Computed values

In the lab, CdIn2S4 (Fd-3m) shows a smallest direct gap of 2.62 eV (spinel, 300 K, allowed transition, optical). According to G₀W₀@r²SCAN, spinel CdIn2S4 (start: r²SCAN) has a least direct gap by G0W0 from r2SCAN of 2.65 eV and an excess of the least direct gap over the band gap by G0W0 from r2SCAN of 0.15 eV.
At the r²SCAN+rVV10 level, K2SbF5 [Cmcm] shows a calculated least direct gap of 5.40 eV.
According to r²SCAN+rVV10, NaOs2Si2 [I4/mmm] has a net magnetic moment of 0.00 μB per atom.
According to r²SCAN, SrZn2Sb2 [P-3m1] (constrained to the CaZn2Sb2 lattice) (remark: doubtful) has a density of states within about 0.2 eV of the Fermi level of 0.017 states/eV per atom.
Measurements on CdGa2Te4 (defect chalcopyrite, I-4) find a density of 5.77 g/cm³. At the r²SCAN+rVV10 level, CdGa2Te4 [I-42m] shows a density of 5.70 g/cm³, an energy above competing phases of 17 meV/atom and a cohesive energy of 2.91 eV/atom.
At the r²SCAN+rVV10 level, RbIr2P2 [I4/mmm] shows a net magnetic moment of 0.00 μB per atom.
At the r²SCAN level, HgAuF4 [P-1] shows a density of 7.51 g/cm³ and a cohesive energy of 2.51 eV/atom.
At the r²SCAN+rVV10 level, HgTlSi5As3 [P3m1] shows an energy above competing phases of 112 meV/atom and a states at Fermi level of 0.09 per eV per atom.